Compound; Symmetry; Method; P type limit above valence band [eV]; N type limit below conduction band [eV]
SnZnCu₂SeS₃; P1, No. 1; r²SCAN with HSE06 band edges; 0.13; 0.45
ZnCd₃Te₄; I-42m, No. 121; r²SCAN+rVV10 with HSE06 band edges; -0.35; -0.10